When Ti12ScCuO26 (C2/m, #12) is calculated with r2SCAN+U, the cell volume V (Z = 4) is 1843 Å³.
We ran r2SCAN on Zn2Cu3Fe3 (P4/mmm, #123) and found that its cell volume V is 96.96 Å³ and its number of formula units Z is 1.
We ran PET-MAD-S 1.6 (machine-learned potential) on Pb4SSe2Te (R3m, #160) and found that its cell volume (hexagonal axes) is 724.6 Å³ and its number of formula units Z is 3.
We ran SG4 on InCuPtMg (F-43m, #216) and found that its unit cell volume (Z = 4) is 256.4 Å³.